1. orthorhombic antiperovskite Ca$_3$AsN: a learned potential, harmonic, on a structure that the potential relaxed and DFT didn't ω$_{upper}$/ω$_{lower}$ of the lowest phonon gap (MLIP, 1 if none) 1.02, E$_{ZP}$ (ML potential) 40.9 meV atom⁻¹, vibrational contribution to the entropy at T = 298 K (ML potential) 145.5 J/(mol K)
2. ScMo$_2$C$_2$H in Imm2, no. 44: a learned potential, harmonic, on a structure that the potential relaxed and DFT didn't ω$_{upper}$/ω$_{lower}$ of the lowest phonon gap (MLIP, 1 if none) 1.52, E$_{ZP}$ (ML potential) 87.7 meV atom⁻¹, vibrational contribution to the entropy at T = 298 K (ML potential) 91.8 J/(mol K)
3. titanium tin fluoride (TiSnF$_6$) in P2$_1$, no. 4: a learned potential, harmonic, on a structure that the potential relaxed and DFT didn't ω$_{upper}$/ω$_{lower}$ of the lowest phonon gap (MLIP, 1 if none) 1.09, E$_{ZP}$ (ML potential) 51.2 meV atom⁻¹, vibrational contribution to the entropy at T = 298 K (ML potential) 221.6 J/(mol K)
4. GdCuO3 in R-3c: a learned potential, harmonic, on a structure that the potential relaxed and DFT didn't ω$_{upper}$/ω$_{lower}$ of the lowest phonon gap (MLIP, 1 if none) 1, E$_{ZP}$ (ML potential) 57.7 meV atom⁻¹, vibrational contribution to the entropy at T = 298 K (ML potential) 113.5 J/(mol K)
5. strontium tantalum oxide (SrTa$_4$O$_{11}$) in P6$_3$22, no. 182: a learned potential, harmonic, on a structure that the potential relaxed and DFT didn't ω$_{upper}$/ω$_{lower}$ of the lowest phonon gap (MLIP, 1 if none) 1.07, E$_{ZP}$ (ML potential) 70.0 meV atom⁻¹, vibrational contribution to the entropy at T = 298 K (ML potential) 312 J/(mol K)
6. scandium molybdenum oxide (Sc$_2$MoO$_5$) in C2/m, no. 12: PET-MAD, harmonic, on a structure that the potential relaxed and DFT didn't ω$_{upper}$/ω$_{lower}$ of the lowest phonon gap (MLIP, 1 if none) 1, E$_{ZP}$ (ML potential) 66.6 meV atom⁻¹, vibrational contribution to the entropy at T = 298 K (ML potential) 137.6 J/(mol K)
7. Sr$_3$SnOSe$_4$ in Pmc2$_1$, no. 26: PET-MAD, harmonic, on a structure that the potential relaxed and DFT didn't ω$_{upper}$/ω$_{lower}$ of the lowest phonon gap (MLIP, 1 if none) 1.12, E$_{ZP}$ (ML potential) 28.5 meV atom⁻¹, vibrational contribution to the entropy at T = 298 K (ML potential) 343.8 J/(mol K)
8. Hf3GeO8 in I-42m: a learned potential, harmonic, on a structure that the potential relaxed and DFT didn't ω$_{upper}$/ω$_{lower}$ of the lowest phonon gap (MLIP, 1 if none) 1.03, E$_{ZP}$ (ML potential) 73.9 meV atom⁻¹, vibrational contribution to the entropy at T = 298 K (ML potential) 216 J/(mol K)
9. sodium strontium niobium oxide (Na$_3$Sr$_2$NbO$_6$) in Fddd, no. 70: a learned potential, harmonic, on a structure that the potential relaxed and DFT didn't ω$_{upper}$/ω$_{lower}$ of the lowest phonon gap (MLIP, 1 if none) 1.04, E$_{ZP}$ (ML potential) 53.9 meV atom⁻¹, vibrational contribution to the entropy at T = 298 K (ML potential) 271 J/(mol K)
10. iron gallium boride (FeGaB) in P-6m2, no. 187: PET-OMat, harmonic, on a structure that the potential relaxed and DFT didn't ω$_{upper}$/ω$_{lower}$ of the lowest phonon gap (MLIP, 1 if none) 1.1, E$_{ZP}$ (ML potential) 61.5 meV atom⁻¹, vibrational contribution to the entropy at T = 298 K (ML potential) 71.1 J/(mol K)
11. zinc indium tin oxide (ZnIn$_2$SnO$_6$) in Pcca, no. 54: PET-MAD, harmonic, on a structure that the potential relaxed and DFT didn't ω$_{upper}$/ω$_{lower}$ of the lowest phonon gap (MLIP, 1 if none) 1, E$_{ZP}$ (ML potential) 62.2 meV atom⁻¹, vibrational contribution to the entropy at T = 298 K (ML potential) 202 J/(mol K)
12. elemental gallium (Ga) in Immm, no. 71: PET-MAD, harmonic, on a structure that the potential relaxed and DFT didn't ω$_{upper}$/ω$_{lower}$ of the lowest phonon gap (MLIP, 1 if none) 1.04, E$_{ZP}$ (ML potential) 25.2 meV atom⁻¹, vibrational contribution to the entropy at T = 298 K (ML potential) 39.0 J/(mol K) [lab value: Ga (α, orthorhombic, Cmce): standard entropy 40.88 J/(mol K) (298 K)]